First-principles data

Q: What does DFT-PBEsol give for SnGeTe2 in C2/m?
A: The volume of the conventional unit cell (8 atoms) is 225.4 Å³ and the volume per atom is 28.17 Å³.